Calculated properties

r2SCAN+rVV10 run on Pna21 ZnGeN2(010) on Cmcm Ta3N5(110) finished: work of separation = 1.77 J/m², shortest distance across = 1.88 Å, interface dipole = 0.429 eV
r²SCAN run on MgAg2GeSe4 (Ama2, No. 40) finished: mean electron effective mass = 0.11 m_e
r²SCAN run on CaCoGa2 (Cmcm) finished: largest spin moment within a sphere = 0.76 μB
r2SCAN+rVV10 run on Cs8I5Br3 (R-3m, No. 166) finished: formation energy = -1.9 eV/atom
WC run on TaInS2 (P-6m2), +2.4% uniaxial strain along [0001] (remark: doubtful) finished: energy relative to the unstrained cell = 4.945 meV/atom
r2SCAN+rVV10 run on VNi3(101)/CaGeN2(110) stack finished: shortest distance across = 1.77 Å, interface dipole = 1.16 eV
AMSET without the carriers' screening of phonons (r2SCAN's bands fitted to HSE06's, with spin-orbit coupling) run on BaCu2O4 (I4_1/a, No. 88), temperature: 900, bands: hse06, carriers: electrons, doping: 19 finished: Seebeck coefficient with 10¹⁹ electrons per cm³ at 900 K by AMSET = -724 μV/K, peak power factor with electrons at 900 K by AMSET = 5.5 μW/(cm K²), peak power factor with electrons at 900 K by AMSET along the best axis = 6.6 μW/(cm K²), ratio of the best axis's peak power factor with electrons at 900 K by AMSET to the worst axis's at that doping = 1.3, peak figure of merit with electrons at 900 K for an assumed lattice = 0.47
PBEsol run on Mo2Ru3Ni (P-6m2, No. 187) finished: bulk modulus = 285 GPa